Computed values

tantalum molybdenum nitride (TaMoN) in P4/nmm, (110) surface plane, film 4.3 angstroms in thickness / PBEsol+DMFT / electronic heat capacity coefficient γ 4.662 mJ/(mol K²)
intermetallic TiTaWAl in P4mm, (110) surface plane, film 4.6 angstroms in thickness / PBEsol+DMFT / electronic heat capacity coefficient γ 9.556 mJ/(mol K²)
hafnium titanium cobalt arsenide (Hf3Ti3CoAs2) in P-62m / r2SCAN meta-GGA / energy above hull 13 meV/atom / cohesive energy 5.60 eV/atom / states at Fermi level 0.76 per eV per atom / unenhanced Sommerfeld coefficient 16.11 mJ/(mol K²) / density 9.66 g/cm³ / formation energy with spin-orbit coupling -0.752 eV/atom
intermetallic ZrCo4Al8 in I4/mmm / r2SCAN meta-GGA / energy above hull 48 meV/atom / cohesive energy 4.57 eV/atom / states at Fermi level 0.49 per eV per atom / unenhanced Sommerfeld coefficient 15.1 mJ/(mol K²) / density 5.12 g/cm³
ScRhCu2 in P3 / PET-MAD, harmonic, at constant volume, on a structure that the potential relaxed and DFT didn't / harmonic heat capacity at 298 K by a learned potential 94.0 J/(mol K)
intermetallic Ti3V2Mn3 in Immm / r2SCAN meta-GGA / energy above hull 45 meV/atom / cohesive energy 4.24 eV/atom / states at Fermi level 0.77 per eV per atom / unenhanced Sommerfeld coefficient 14.56 mJ/(mol K²) / density 6.25 g/cm³
intermetallic MnCuZnGa in F-43m / r2SCAN meta-GGA / energy above hull 82 meV/atom / cohesive energy 2.95 eV/atom / states at Fermi level 0.39 per eV per atom / unenhanced Sommerfeld coefficient 3.68 mJ/(mol K²) / density 7.79 g/cm³
intermetallic Fe2Ni7Zn2 in P-1 / r2SCAN meta-GGA / energy above hull 100 meV/atom / cohesive energy 4.15 eV/atom / states at Fermi level 0.63 per eV per atom / unenhanced Sommerfeld coefficient 16.3 mJ/(mol K²) / density 8.83 g/cm³